Task: estimate the r2SCAN+U result for Ba2Eu2Cu2Ti2O11 (space group P4/mmm, no. 123).
Answer: calculated band gap 0.00 eV

Task: estimate the HSE06 hybrid DFT result for Pt4CoAl5 (space group P4/mmm) (+4.5% shear strain between [001] and [100]).
Answer: calculated band gap 0.00 eV